Computed values

According to DFT-PBEsol, rhombohedral GeSi13 (R3m, no. 160) has a transverse speed of sound in a polycrystal of 4.869 km/s and an elastic Debye temperature of 589.3 K.
According to DFT (r2SCAN), orthorhombic ordered Hf2.5Zr2.5Sn3 (Amm2, no. 38) has a mean Bader basin volume (Hf) of 17.4 Å³, a mean Bader basin volume (Zr) of 19.2 Å³ and a mean Bader basin volume (Sn) of 28.9 Å³.